Simulation summary

WN (space group Pnma) / CHGNet 0.3.0 (machine-learned potential) / unit-cell volume (Z = 4) 82.99 Å³ / volume per atom 10.37 Å³
MgAsF5 (space group Immm) / AM05 / unit-cell volume 185.5 Å³ / number of atoms in the cell 14
FeB-type zirconium monosilicide / PET-OMat-S (machine-learned potential) / unit-cell volume (8 atoms) 141.7 Å³
AcAl2CrO6 (space group C2/c) / r²SCAN+U / unit-cell volume (40 atoms) 487.6 Å³
PbSnO2Br2 (space group P4mm) / r²SCAN+rVV10 / unit-cell volume (Z = 1) 122.3 Å³
Hf5Co (space group Cmmm) / DFT-r2SCAN / unit-cell volume 239.7 Å³ / number of atoms in the cell 12
Ca4PBr5 (space group C2/m) / DFT-r2SCAN / unit-cell volume (Z = 2) 614.6 Å³
TaNi14Cu (space group P4/mmm) / DFT-r2SCAN / unit-cell volume (Z = 1) 175.5 Å³ / volume per atom 10.97 Å³
Pb2CdSnS4 (space group R-3m) / PET-OMAD-S (machine-learned potential) / unit-cell volume (hexagonal axes, 24 atoms) 565.5 Å³
Zn2MnO3 (space group Cc) / r²SCAN+U / unit-cell volume 295.9 Å³ / number of atoms in the cell 24
Pb2InTe2Br (space group P2_1/m) / r²SCAN+rVV10 / unit-cell volume (Z = 2) 397.0 Å³ / volume per atom 33.08 Å³
LaAl4 (space group I4/mmm) / CHGNet 0.3.0 (machine-learned potential) / unit-cell volume (10 atoms) 212.4 Å³